Simulation summary

r2SCAN+U+rVV10 predicts that KTiSn2Cl8 (space group P2/m) has a Ti–Cl nearest-neighbor distance of 2.40 angstrom, a Sn–Cl nearest-neighbor distance of 2.71 angstrom and a K–Cl nearest-neighbor distance of 2.97 angstrom.
r²SCAN gives La₂Bi₂O₇ (space group P2₁) a Bi–O nearest-neighbor distance of 2.05 angstrom and a La–O nearest-neighbor distance of 2.36 angstrom.
r2SCAN+U+rVV10 gives CsHgVCl₆ (space group C2) a V–Cl nearest-neighbor distance of 2.37 angstrom, a Hg–Cl nearest-neighbor distance of 2.64 angstrom and a Cs–Cl nearest-neighbor distance of 3.41 angstrom.
r²SCAN gives Y₂Ag₅Zn₅ (space group Pmmm) a Zn–Zn nearest-neighbor distance of 2.62 angstrom, an Ag–Zn nearest-neighbor distance of 2.70 angstrom and an Y–Ag nearest-neighbor distance of 3.02 angstrom.